Within PBE, TiRh2 (P6422) is found to have a net moment of 0.00 μB/formula unit.

Within revPBE, holmium monosulfide (HoS) (Fm-3m, #225) (remark: other calculations of this phase find no net moment) is found to have a net moment of 3.47 μB/formula unit.

Within PBE, KLaV₂O₆ (P4/mmm, #123) (remark: another spin order may be lower) is found to have a net moment of 1.83 μB/formula unit.

CdFeCr2O6 (Pmc21) was studied in r²SCAN, where its net moment equals 0.00 μB/formula unit.

Within r²SCAN, La₆Ir₃Zn (P2₁/m, #11) is found to have a net moment of 0.00 μB/formula unit.

Within HSE06, Co₅Al₃ (Im-3m, #229) (remark: another spin order may be lower) is found to have a net moment of 7.38 μB/formula unit.

MnSbO4 (P2/c) was studied in HISS (remark: other calculations of this phase find no net moment), where its net moment equals 4.00 μB/formula unit.

Within HSE06, Ti₆Ga₂C (Fm-3m, #225) is found to have a net moment of 2.91 μB/formula unit.